DFT results

We ran r²SCAN on orthorhombic BaSi2 and found that its mean Bader charge (Ba) is 1.34 e and its mean Bader charge (Si) is -0.67 e.

We ran r²SCAN on Ca2Rh3GaGe4 [P-4m2, no. 115] and found that its mean Bader charge (Ca) is 1.42 e, its mean Bader charge (Rh) is -0.90 e, its mean Bader charge (Ga) is 0.19 e and its mean Bader charge (Ge) is -0.09 e.

When WRu7 [P-6m2, no. 187] is calculated with r²SCAN, the mean Bader charge (W) is 0.89 e and the mean Bader charge (Ru) is -0.13 e.

We ran r2SCAN+U on NaTiO2 [C2/m] and found that its mean Bader charge (Na) is 0.86 e, its mean Bader charge (Ti) is 2.00 e and its mean Bader charge (O) is -1.43 e.

When SrAgMnCl6 [P-31c, no. 163] is calculated with r2SCAN+U+rVV10, the mean Bader charge (Ag) is 0.79 e, the mean Bader charge (Sr) is 1.63 e, the mean Bader charge (Mn) is 1.53 e and the mean Bader charge (Cl) is -0.66 e.

When Sr2Ir3PtAs4 [P-4m2, no. 115] is calculated with r²SCAN, the mean Bader charge (Sr) is 1.41 e, the mean Bader charge (Ir) is -0.67 e, the mean Bader charge (Pt) is -0.56 e and the mean Bader charge (As) is -0.06 e.

We ran r²SCAN on TiPt5As [P4/mmm, no. 123] and found that its mean Bader charge (Ti) is 1.72 e, its mean Bader charge (Pt) is -0.41 e and its mean Bader charge (As) is 0.34 e.

We ran r²SCAN on VNiSi [P21/m, no. 11] and found that its mean Bader charge (V) is 1.08 e, its mean Bader charge (Ni) is -0.68 e and its mean Bader charge (Si) is -0.40 e.

When NdP3O9·3H2O [P-6, no. 174] is calculated with r²SCAN, the mean Bader charge (Nd) is 2.45 e, the mean Bader charge (H) is 0.62 e, the mean Bader charge (P) is 3.88 e and the mean Bader charge (O) is -1.48 e.

We ran r²SCAN on CuInCr4S8 [R3m] and found that its mean Bader charge (Cu) is 0.62 e, its mean Bader charge (In) is 1.42 e, its mean Bader charge (Cr) is 1.38 e and its mean Bader charge (S) is -0.95 e.

When MgVZn6 [P4/mmm, no. 123] is calculated with r²SCAN, the mean Bader charge (Mg) is 1.58 e, the mean Bader charge (V) is 0.83 e and the mean Bader charge (Zn) is -0.40 e.

When LiTlHgF6 [P-31c, no. 163] is calculated with r²SCAN, the mean Bader charge (Li) is 0.92 e, the mean Bader charge (Tl) is 1.94 e, the mean Bader charge (Hg) is 1.39 e and the mean Bader charge (F) is -0.71 e.

We ran r²SCAN on Y2AuGa3 [Fmmm, no. 69] and found that its mean Bader charge (Y) is 1.70 e, its mean Bader charge (Au) is -1.52 e and its mean Bader charge (Ga) is -0.63 e.

When PtAl [C2/m, no. 12] is calculated with r²SCAN, the mean Bader charge (Pt) is -2.13 e and the mean Bader charge (Al) is 2.13 e.

When Pd3Pt4Al2 [C2/m, no. 12] is calculated with r²SCAN, the mean Bader charge (Pd) is -0.27 e, the mean Bader charge (Pt) is -0.83 e and the mean Bader charge (Al) is 2.06 e.

When Y3Ag4Zn2 [C2/m, no. 12] is calculated with r²SCAN, the mean Bader charge (Y) is 1.65 e, the mean Bader charge (Ag) is -1.02 e and the mean Bader charge (Zn) is -0.44 e.